formula & space group & method & result \\
\hline
Cu1 Mn1 O6 Sr3 & C2/c & r2SCAN+U & phonon mean free path at 50% cumulative lattice thermal conductivity at 300 K (BTE, r2SCAN+U) 40.0 nm; four-phonon scattering fraction for heat-carrying modes at 300 K from the Boltzmann transport equation with r2SCAN+U 3.6 %; κ$_{L}$/κ$_{L}$,bulk for 50 nm grains at 300 K (r2SCAN+U) 58 % \\
double perovskite Ba$_{2}$NiWO$_{6}$ & - & r2SCAN+U & phonon mean free path at 50% cumulative lattice thermal conductivity at 300 K (BTE, r2SCAN+U) 26.5 nm; four-phonon scattering fraction for heat-carrying modes at 300 K from the Boltzmann transport equation with r2SCAN+U 6.7 % \\
Cr1 Cu6 O8 & Fm$\bar{3}$m & r2SCAN+U & phonon mean free path at 50% cumulative lattice thermal conductivity at 300 K (BTE, r2SCAN+U) 75.6 nm; four-phonon scattering fraction for heat-carrying modes at 300 K from the Boltzmann transport equation with r2SCAN+U 4.0 % \\